Simulation summary

Q: What does r2SCAN+U give for Sm2NiMnO6 (P21/c) (at 600 K)?
A: The cubic anharmonic force as a percentage of the harmonic force at classical thermal displacements is 20, the four-phonon percentage of the total scattering rate of heat-carrying phonons is 8 and the coherence contribution to lattice thermal conductivity in percent is 16.

Task: estimate the r2SCAN+U result for Co(SO4)F (P-1, No. 2) (at 300 K).
Answer: cubic anharmonic force as a percentage of the harmonic force at classical thermal displacements 14, four-phonon percentage of the total scattering rate of heat-carrying phonons 26 and coherence contribution to lattice thermal conductivity in percent 11

Q: What does r2SCAN meta-GGA give for antiperovskite Ca3PN (Pnma, No. 62) (at 300 K)?
A: The cubic anharmonic force as a percentage of the harmonic force at classical thermal displacements is 16, the four-phonon percentage of the total scattering rate of heat-carrying phonons is 10 and the coherence contribution to lattice thermal conductivity in percent is 15.

Q: What does r2SCAN+U give for 4H-BaSrMn2O6 (at 300 K)?
A: The cubic anharmonic force as a percentage of the harmonic force at classical thermal displacements is 15, the four-phonon percentage of the total scattering rate of heat-carrying phonons is 14 and the coherence contribution to lattice thermal conductivity in percent is 9.

Task: estimate the r2SCAN meta-GGA result for BaRhAsO6 (P312, No. 149) (at 300 K).
Answer: cubic anharmonic force as a percentage of the harmonic force at classical thermal displacements 14, four-phonon percentage of the total scattering rate of heat-carrying phonons 6 and coherence contribution to lattice thermal conductivity in percent 4

Q: What does r2SCAN meta-GGA give for BeS (P63mc) (at 600 K)?
A: The cubic anharmonic force as a percentage of the harmonic force at classical thermal displacements is 21, the four-phonon percentage of the total scattering rate of heat-carrying phonons is 10 and the coherence contribution to lattice thermal conductivity in percent is 4.

Task: estimate the r2SCAN+rVV10 result for Li2C2N8·2H2O (P-1) (at 300 K).
Answer: cubic anharmonic force as a percentage of the harmonic force at classical thermal displacements 11

Q: What does r2SCAN+U give for the cobalt rhodium oxide Co5RhO8 (R-3m, No. 166) (at 600 K)?
A: The cubic anharmonic force as a percentage of the harmonic force at classical thermal displacements is 20, the four-phonon percentage of the total scattering rate of heat-carrying phonons is 7 and the coherence contribution to lattice thermal conductivity in percent is 2.